* BaLaNb$_2$O$_6$ (P4/mmm): DFT-PBEsol bulk modulus 192 GPa
* Ta$_2$Nb$_3$Mo$_4$ (P-3m1): DFT-r2SCAN bulk modulus 224 GPa
* La$_5$Y$_3$Te$_8$ (R-3m): r²SCAN+rVV10 bulk modulus 63 GPa
* NiInTiSe$_3$ (P2$_1$/m): DFT-r2SCAN bulk modulus 37 GPa
* Nb6PdGa (Pm-3): DFT-r2SCAN bulk modulus 184 GPa
* LaFeCoP2 (I-4m2): DFT-r2SCAN bulk modulus 135 GPa
* C28H26Ge2 (P-1): rVV10 bulk modulus 8 GPa
* TaNbF8 (Cmmm): rVV10 (remark: doubtful: it relaxed to a cell whose proportions differ from the given one's by over 8%) bulk modulus 50 GPa
* SrMg2Ga4 (Immm): DFT-r2SCAN bulk modulus 50 GPa
* Sr$_3$ScSn$_2$O$_9$ (P-3m1): DFT-r2SCAN bulk modulus 153 GPa
* LaPd$_2$Al (P6$_3$/mmc): DFT-r2SCAN bulk modulus 90 GPa
* ZrTiZnAl (P4mm): DFT-r2SCAN bulk modulus 110 GPa